First-principles data

PET-MAD-S 1.6 (machine-learned potential) run on LiAlTe2 (lithium aluminum ditelluride) (space group P-3m1) finished: unit-cell volume = 97.44 Å³, number of formula units Z = 1, volume per atom = 24.36 Å³
r2SCAN run on CrSi63 (space group P-43m) finished: unit-cell volume = 1294 Å³, number of atoms in the cell = 64, volume per atom = 20.22 Å³
r2SCAN run on Hf2InMo (space group P4/mmm) finished: unit-cell volume (Z = 1) = 79.80 Å³, volume per atom = 19.95 Å³
r²SCAN+rVV10 run on Na2BaSiS4 (space group I-42m) finished: unit-cell volume = 387.0 Å³, number of formula units Z = 2